At the HSE06 with r²SCAN's spin-orbit shift level, SnS on BiTeI (remark: unreliable, as it has next to no gap) shows a theoretical energy gap of SnS of 2.13 eV.